1. Ti5WAu2 (space group P-4m2): HSE theoretical band gap 0.00 eV
2. GeF2 (space group P212121), holes: r2SCAN + SOC Seebeck coefficient at 300 K (doping 1e+18 per cm³) 609 μV/K, Seebeck coefficient at 300 K (doping 1e+19 per cm³) 411 μV/K, Seebeck coefficient at 300 K (doping 1e+20 per cm³) 221 μV/K, Seebeck coefficient at 300 K (doping 1e+21 per cm³) 79 μV/K
3. Al0.125In0.875P/In0.3125Ga0.6875As0.9375P0.0625 heterojunction (substrate: InP(001)): HSE06 + SOC electron barrier from the first layer into the second -0.414 eV, hole barrier from the first layer into the second -0.531 eV, theoretical first layer's gap 1.573 eV, theoretical second layer's gap 0.628 eV
4. cubic GdRhTe (space group F-43m), Gd-155 Moessbauer spectrometry: r²SCAN isomer shift against a source in SmPd3 (Gd) 0.43 mm/s, quadrupole coupling (Gd) 0.00 mm/s
5. monoclinic RbAuI3 (space group C2/m): HSE06 + SOC undoped Seebeck coefficient (600 K) -229 μV/K, undoped Seebeck coefficient (900 K) -188 μV/K
6. MnPt8 (space group I4/mmm), +2.25% shear strain between [100] and [001]: MACE-MPA-0 (machine-learned potential) energy relative to the unstrained cell 2.220 meV/atom, shear stress 2.049 GPa
7. double perovskite Ca2MnWO6: r2SCAN+U with independent particles and r2SCAN+U's gap, at 589 nm birefringence at 589 nm, if that lies below the direct gap 0.055, refractive index at 589 nm, if that lies below the direct gap 2.45
8. cubic ZrFe4Rh (space group F-43m): r²SCAN site moments (Zr) -0.47 μB, site moments (Fe) 2.72 μB, site moments (Rh) 0.94 μB
9. orthorhombic MoRh2Ir (space group Ama2): r²SCAN mean Bader basin volume (Mo) 12.2 Å³, mean Bader basin volume (Rh) 14.2 Å³, mean Bader basin volume (Ir) 16.0 Å³
10. P-3m1 Sb2Te (0001)/P-1 CaGe2O5 (10-1): r2SCAN+rVV10 (remark: this method failed a lab check: work of separation) work of separation 0.45 J/m²
11. fresnoite-type Rb2V3O8, at a temperature of 300 K: r2SCAN+U cubic forces at classical thermal displacements percent of harmonic 16, four phonon percent of heat carrying phonons scattering 25, tunnelling percent of conductivity 51
12. tetragonal LaNiRuAs2 (space group P4/nmm): r²SCAN mean Bader basin volume (La) 20.2 Å³, mean Bader basin volume (Ni) 13.2 Å³, mean Bader basin volume (Ru) 17.9 Å³, mean Bader basin volume (As) 18.4 Å³
13. SrSmCuSe3 (space group Cmcm): r2SCAN+rVV10 nearest neighbours (Cu–Se) 2.45 Å, nearest neighbours (Sm–Se) 2.89 Å, nearest neighbours (Sr–Se) 3.09 Å
14. (0001) hexagonal Ag3Zn3Al surface (space group P63/m), film thickness 11.1 Å: HSE (remark: doubtful: it includes the strain energy of another functional's geometry) surface energy 0.81 J/m²
15. (100) orthorhombic VNbO4 surface (space group Cmm2), film thickness 13.1 Å: HSE theoretical band gap 0.00 eV
16. tetragonal Ni3PtAl4 (space group P4/mmm): r²SCAN volume 12.4 Å³ per atom
17. monoclinic BaSnO2 (space group P21/c), at a temperature of 300 K: r²SCAN frequency below which heat is carried (50%) 35 cm-1, frequency below which heat is carried (90%) 353 cm-1
18. trigonal Sc2SSeH2 (space group P-3m1): r²SCAN density 4.222 g/cm³, mean distance to the nearest neighbour 2.276 Å, lattice constant a 3.545 Å, lattice constant c 7.334 Å, mean distance from the Sc site to its 3 nearest neighbours 2.047 Å
19. Wadsley–Roth Nb12WO33, electron carriers: r2SCAN + SOC Seebeck coefficient at 900 K (doping 1e+18 per cm³) -663 μV/K, Seebeck coefficient at 900 K (doping 1e+19 per cm³) -465 μV/K, Seebeck coefficient at 900 K (doping 1e+20 per cm³) -271 μV/K, Seebeck coefficient at 900 K (doping 1e+21 per cm³) -117 μV/K
20. (010) orthorhombic CdZn2O3 surface (space group Cmc21): r2SCAN+rVV10 surface ionization energy 5.81 eV
21. monoclinic Rb2B2Se7 (space group C2/c): r2SCAN+rVV10 field gradient Vzz (Rb) 1.71 ×10²¹ V/m², field gradient's asymmetry (Rb) 0.50, quadrupole coupling size (Rb) 5.52 MHz, highest NQR line (Rb) 2.87 MHz, field gradient Vzz (B) 0.24 ×10²¹ V/m², field gradient's asymmetry (B) 0.83
22. orthorhombic Ba2Ge (space group Pnma): r²SCAN bulk modulus 24 GPa
23. orthorhombic In2CrTeO8 (space group Cmmm): r²SCAN rms displacement at 298 K (Te, a) 0.049 Å, rms displacement at 298 K (Te, b) 0.058 Å, rms displacement at 298 K (Te, c) 0.048 Å, rms displacement at 298 K (O, a) 0.076 Å, rms displacement at 298 K (O, b) 0.090 Å, rms displacement at 298 K (O, c) 0.067 Å
24. rock-salt NaCl (space group Fm-3m): r2SCAN+rVV10 shear modulus 18 GPa, Young's modulus 45 GPa; vs expt.: shear modulus = 14.5 GPa (rock salt, 300 K, Hill average of measured single-crystal elastic constants, Brillouin scattering), Young's modulus = 39.98 GPa (single crystal)
25. orthorhombic TiAg2Au (space group Fmmm): LDA (remark: doubtful: it includes the strain energy of another functional's geometry) energy of mixing from TiAu3 and TiAg3 in the I4/mmm structure 3.232 meV/atom
26. trigonal TiNb3C2As2 (space group P3m1), Zr atom occupying a Ti lattice site (Zr_Ti), on 1 of 4 sublattice sites: r2SCAN+rVV10 substitution energy -0.03 eV
27. Ti8C3N4 (space group P4332): r2SCAN+rVV10 density 5.06 g/cm³, cohesive energy 7.03 eV/atom, states at Fermi level 0.316 per eV per atom
28. trigonal BaPb2(BO3)2 (space group P-3): r2SCAN+rVV10 hole mass (in the ab plane) 5.2 m_e, hole mass (along c) 3.9 m_e
29. triclinic BiZrO4 (space group P-1): r²SCAN highest phonon frequency 734 cm-1, highest longitudinal phonon frequency at gamma 734 cm-1, mean phonon frequency 322 cm-1, Debye temperature of the mean phonon frequency 618 K, widest phonon gap 14 cm-1, zero point energy 59.9 meV/atom
30. R-3 ZnPtF6(01-12) on Pbca HfO2(010): r2SCAN+rVV10 work of separation 1.56 J/m², shortest distance across 1.93 Å, interface dipole 1.25 eV
31. Fd-3m CoCr2O4 (100) with a Fm-3m LiF (100) overlayer: r2SCAN+rVV10 with HSE06 band edges valence offset (film less substrate) -3.18 eV, conduction offset (film less substrate) 4.81 eV
32. monoclinic Hf3CS3 (space group P21/m): r²SCAN elastic constant (C46) -4.1 GPa